Computed values

DFT-r2SCAN run on CoNi7Cu4 intermetallic (P-3m1) finished: mean Bader charge (Co) = 0.14 e, mean Bader charge (Ni) = -0.03 e, mean Bader charge (Cu) = 0.02 e
DFT-r2SCAN run on Mn2VAl intermetallic (P4/mmm) finished: mean Bader charge (Mn) = -0.46 e, mean Bader charge (V) = 0.58 e, mean Bader charge (Al) = 0.34 e
r2SCAN+rVV10 run on Pd(SO4)2 (C2/m) finished: mean Bader charge (Pd) = 1.55 e, mean Bader charge (S) = 3.97 e, mean Bader charge (O) = -1.19 e
DFT-r2SCAN run on magnesium nickel silicide Mg3Ni2Si4 (C2/m) finished: mean Bader charge (Mg) = 1.63 e, mean Bader charge (Ni) = -0.90 e, mean Bader charge (Si) = -0.77 e
r2SCAN+rVV10 run on C12H18N4O6 (P21/c) finished: mean Bader charge (C) = 0.57 e, mean Bader charge (H) = 0.12 e, mean Bader charge (O) = -1.05 e, mean Bader charge (N) = -0.69 e
DFT-r2SCAN run on HoTl3 intermetallic (Pm-3m) finished: mean Bader charge (Ho) = 1.48 e, mean Bader charge (Tl) = -0.49 e
DFT-r2SCAN run on MoIrPt2 (Pmm2) finished: mean Bader charge (Mo) = 1.08 e, mean Bader charge (Ir) = -0.36 e, mean Bader charge (Pt) = -0.36 e
DFT-r2SCAN run on SrPd2Zn5 intermetallic (Immm) finished: mean Bader charge (Sr) = 1.40 e, mean Bader charge (Pd) = -0.93 e, mean Bader charge (Zn) = 0.09 e
DFT-r2SCAN run on palladium bismuth selenide Pd7Bi2Se2 (C2/m) finished: mean Bader charge (Pd) = -0.12 e, mean Bader charge (Bi) = 0.64 e, mean Bader charge (Se) = -0.22 e
DFT-r2SCAN run on BaYCuSeS2 (Cmcm) finished: mean Bader charge (Ba) = 1.49 e, mean Bader charge (Y) = 1.99 e, mean Bader charge (Cu) = 0.35 e, mean Bader charge (Se) = -1.21 e, mean Bader charge (S) = -1.31 e
DFT-r2SCAN run on Ni2PdCu (P4/mmm) finished: mean Bader charge (Ni) = 0.12 e, mean Bader charge (Pd) = -0.39 e, mean Bader charge (Cu) = 0.15 e
r2SCAN+rVV10 run on rubidium potassium thallium bromide RbKTl2Br4 (P2/m) finished: mean Bader charge (Rb) = 0.83 e, mean Bader charge (K) = 0.84 e, mean Bader charge (Tl) = 0.67 e, mean Bader charge (Br) = -0.75 e